Formula; Symmetry; System; Functional; W_adh with Al(111) (DFT, r²SCAN) [J m⁻²]; r2SCAN wetting ratio with Al(111); Interface energy γ_int with the (111) face of aluminum from r²SCAN [J m⁻²]
monoclinic Y2ZrN3 (yttrium zirconium nitride); C2/m, #12; partner: Al(111); r2SCAN; 1.09; 0.58; 1.13